Calculations on KHf2N3 (space group P-3m1) with LDA yield a volume of the unit cell (Z = 1) of 79.78 Å³.

Calculations on Co (cobalt metal) (space group Im-3m) with PBE yield a volume of the unit cell (2 atoms) of 22.24 Å³.

Calculations on In3P2Sb (space group P3m1) with PBEsol yield a volume of the unit cell of 339.2 Å³ and a number of atoms in the cell of 12.

With r2SCAN+D3(BJ), we obtain for HfSn2S6 (space group C2/m) a volume of the unit cell of 411.9 Å³ and a number of formula units Z of 2.

Calculations on ScSe2 (space group P-1) with MS-B86bl yield a volume of the unit cell (Z = 2) of 152.8 Å³.

Calculations on Rb4UO5 (space group I4/m) with r²SCAN yield a volume of the unit cell (Z = 2) of 474.0 Å³.

With PBEsol, we obtain for Nb4SiC2Sb (space group P-6m2) a volume of the unit cell (8 atoms) of 116.6 Å³ and a volume per atom of 14.57 Å³.

With PET-OMat-S (machine-learned potential), we obtain for BaSrHfZrO6 (space group Pmmm) a volume of the unit cell of 146.8 Å³ and a number of atoms in the cell of 10.

With PET-OMAD-S (machine-learned potential), we obtain for delafossite CuAlO2 (space group R-3m) a volume of the unit cell (hexagonal axes) of 119.1 Å³, a number of atoms in the cell of 12 and a volume per atom of 9.921 Å³.

Calculations on CrGa (space group Fd-3m) with HSE06 yield a volume of the unit cell of 253.2 Å³ and a number of formula units Z of 8.

With r²SCAN, we obtain for LuSiGeNbO8 (space group I-4m2) a volume of the unit cell of 270.2 Å³ and a number of atoms in the cell of 24.

Calculations on LiCoO2 (lithium cobaltate) (space group P-1) with r²SCAN yield a volume of the unit cell (Z = 5) of 159.4 Å³.

With r²SCAN, we obtain for YPt2Al (space group Pnma) a volume of the unit cell of 295.7 Å³, a number of atoms in the cell of 16 and a volume per atom of 18.48 Å³.

Calculations on AgHg2BS4 (space group Pmn21) with HSE06 yield a volume of the unit cell of 333.6 Å³ and a number of atoms in the cell of 16.

Calculations on RbMg3Co2Tl6 (space group P6/mmm) with r²SCAN yield a volume of the unit cell of 293.3 Å³, a number of atoms in the cell of 12 and a volume per atom of 24.44 Å³.

Calculations on HfZn3Ga3 (space group R-3m) with r²SCAN yield a volume of the unit cell (hexagonal axes, 21 atoms) of 371.8 Å³ and a volume per atom of 17.71 Å³.

With r2SCAN+rVV10, we obtain for MoCl3 (space group P63/mcm) a volume of the unit cell of 196.0 Å³, a number of atoms in the cell of 8 and a volume per atom of 24.50 Å³.

Calculations on LaTa2Ir2 (space group I4/mmm) with r²SCAN yield a volume of the unit cell (Z = 2) of 212.6 Å³.

With r2SCAN+D3(BJ)-ATM, we obtain for MgZrZnSn (space group Pmmm) a volume of the unit cell of 77.21 Å³ and a number of formula units Z of 1.

With r2SCAN+rVV10, we obtain for La2MgSnTe6 (space group P6_3/mmc) a volume of the unit cell (20 atoms) of 718.6 Å³.

Calculations on CoMoF7 (space group Cmmm) with r2SCAN+U+rVV10 yield a volume of the unit cell (Z = 2) of 214.4 Å³.

With r2SCAN+U, we obtain for Na2FeCl4 (space group I41/amd) a volume of the unit cell of 1312 Å³ and a number of formula units Z of 8.

With HSE06, we obtain for Hf5In4Al (space group P4/mmm) a volume of the unit cell of 209.4 Å³ and a number of formula units Z of 1.

Calculations on Cs2Cu2NiF6 (space group C2/m) with r2SCAN+U yield a volume of the unit cell (Z = 2) of 365.2 Å³ and a volume per atom of 16.60 Å³.

With AM05, we obtain for ZnSe (zinc(II) selenide) (space group P4_2/mnm) a volume of the unit cell of 190.5 Å³ and a number of formula units Z of 4.

Calculations on Nb2CSn MAX phase (space group P63/mmc) with r²SCAN yield a volume of the unit cell (Z = 2) of 127.3 Å³ and a volume per atom of 15.91 Å³.

With r²SCAN, we obtain for TiRhZn (space group P-3m1) a volume of the unit cell of 85.14 Å³, a number of formula units Z of 2 and a volume per atom of 14.19 Å³.

Calculations on Cd2SSe (space group R-3m) with HSE06 yield a volume of the unit cell (hexagonal axes) of 259.8 Å³, a number of formula units Z of 3 and a volume per atom of 21.65 Å³.

Calculations on NiMo5 (space group Cmmm) with SevenNet-l3i5 (machine-learned potential) yield a volume of the unit cell of 182.5 Å³, a number of atoms in the cell of 12 and a volume per atom of 15.20 Å³.

With r²SCAN, we obtain for MnFe3CoIr3 (space group R-3m) a volume of the unit cell (hexagonal axes, Z = 3) of 319.7 Å³.

Calculations on Al5P3Sb2 (space group R3m) with HISS yield a volume of the unit cell (hexagonal axes, 30 atoms) of 706.3 Å³.

Calculations on LaNiAgGa (space group R3m) with r2SCAN+rVV10 yield a volume of the unit cell (hexagonal axes) of 242.3 Å³ and a number of formula units Z of 3.